{"formula": "tetragonal Sc5AsSe4", "sg": "I4/m, tetragonal", "xc": "r2SCAN with the coupling to phonons", "γ (r2SCAN) [mJ/(mol K²)]": 21.23}
{"formula": "CrB-type ScSi", "xc": "r2SCAN with the coupling to phonons", "γ (r2SCAN) [mJ/(mol K²)]": 2.86}
{"formula": "hexagonal BaTh3As4", "sg": "P6_3/mmc, hexagonal", "xc": "r2SCAN with the coupling to phonons", "γ (r2SCAN) [mJ/(mol K²)]": 9.74}